First-principles data

Ba₂Co₁₂Si₇ (P-6); r2SCAN; ρλ product along the least favorable axis 39.3 ×10⁻¹⁶ Ω m²; degree of spin polarization of the current 51 %
Ti₂IrCu (Cmcm); r2SCAN; ρλ product along the least favorable axis 19.8 ×10⁻¹⁶ Ω m²
Sc₆Sb₃As₂Te (C2/m); r2SCAN; ρλ product along the least favorable axis 43.7 ×10⁻¹⁶ Ω m²
Ca2Pd4Sb3 (Cmce); r2SCAN; ρλ product along the least favorable axis 30.2 ×10⁻¹⁶ Ω m²
Mn₅Co₆Sb (Immm); r2SCAN; ρλ product along the least favorable axis 20.4 ×10⁻¹⁶ Ω m²; degree of spin polarization of the current 100 %
BaPt₄Au₈ (I4/mmm); r2SCAN; ρλ product along the least favorable axis 15.8 ×10⁻¹⁶ Ω m²
WNi3 (Pmmn); r2SCAN; ρλ product along the least favorable axis 21.3 ×10⁻¹⁶ Ω m²
PdCuAu6 (P4/mmm); r2SCAN; ρλ product along the least favorable axis 10.3 ×10⁻¹⁶ Ω m²
BaRh₅As₂ (Immm); r2SCAN; ρλ product along the least favorable axis 23.6 ×10⁻¹⁶ Ω m²
4Hc-TaSe2 (P63mc); r2SCAN+rVV10; ρλ product along the least favorable axis 167 ×10⁻¹⁶ Ω m²; degree of spin polarization of the current 16 %
Mg₂PtAg (P4/mmm); r2SCAN; ρλ product along the least favorable axis 9.71 ×10⁻¹⁶ Ω m²
La4RhPt (C2/c); r2SCAN; ρλ product along the least favorable axis 30.2 ×10⁻¹⁶ Ω m²
Sr₂PtAuGa₄ (Amm2); r2SCAN; ρλ product along the least favorable axis 21.8 ×10⁻¹⁶ Ω m²
Fe₂Ir₃Zn (P4/mmm); r2SCAN; ρλ product along the least favorable axis 22.4 ×10⁻¹⁶ Ω m²; degree of spin polarization of the current 50 %
SrSnP (P4/nmm); r2SCAN+rVV10; ρλ product along the least favorable axis 80.0 ×10⁻¹⁶ Ω m²
VRhSi (Pnma); r2SCAN; ρλ product along the least favorable axis 31.1 ×10⁻¹⁶ Ω m²
SrZnGe (P63/mmc); r2SCAN; ρλ product along the least favorable axis 280 ×10⁻¹⁶ Ω m²
Li₂MnSbSe₄ (P2/m); r2SCAN; ρλ product along the least favorable axis 50.7 ×10⁻¹⁶ Ω m²; degree of spin polarization of the current 40 %
La₄RhPd₃ (Pmm2); r2SCAN; ρλ product along the least favorable axis 22.8 ×10⁻¹⁶ Ω m²
AgMnTe₂ (Ibam); r2SCAN+rVV10; ρλ product along the least favorable axis 51.5 ×10⁻¹⁶ Ω m²; degree of spin polarization of the current 100 %
Mg₃Pt₂Ge₃ (Cmcm); r2SCAN; ρλ product along the least favorable axis 23.6 ×10⁻¹⁶ Ω m²
Mn2FeAl (Pmmm); r2SCAN; ρλ product along the least favorable axis 65.5 ×10⁻¹⁶ Ω m²
Pd₂Cu₉Au (P4/mmm); r2SCAN; ρλ product along the least favorable axis 10.7 ×10⁻¹⁶ Ω m²
MnFeGe (Pnma); r2SCAN; ρλ product along the least favorable axis 23.6 ×10⁻¹⁶ Ω m²; degree of spin polarization of the current 61 %
NdPtGa (Pnma); r2SCAN; ρλ product along the least favorable axis 26.6 ×10⁻¹⁶ Ω m²
NaLiCrCl6 (P312); r2SCAN+U; ρλ product along the least favorable axis 101 ×10⁻¹⁶ Ω m²; degree of spin polarization of the current 100 %
IrZnB (P2₁/m); r2SCAN; ρλ product along the least favorable axis 29.7 ×10⁻¹⁶ Ω m²
Y₆GaSe₃S₂ (C2/m); r2SCAN; ρλ product along the least favorable axis 25.5 ×10⁻¹⁶ Ω m²
Ba2Ir3CuSn4 (P-4m2); r2SCAN; ρλ product along the least favorable axis 51.0 ×10⁻¹⁶ Ω m²
Sc₃NbSn₂C₂ (P3m1); r2SCAN; ρλ product along the least favorable axis 49.2 ×10⁻¹⁶ Ω m²
Ca2Au15Sn2 (R-3m); r2SCAN; ρλ product along the least favorable axis 21.3 ×10⁻¹⁶ Ω m²
HfZrNb14 (Cmmm); r2SCAN; ρλ product along the least favorable axis 8.35 ×10⁻¹⁶ Ω m²